Computed values

formula	method	remark	computed optical band gap E_g from the Tauc plot [eV]
melt-quenched amorphous Ge–As–Se–S (40 at.% Ge, 13 at.% As, 23 at.% Se and 24 at.% S)	r²SCAN with HSE06's shift	a learned potential made the glass; this method failed a lab check: Tauc gap, between like materials	1.183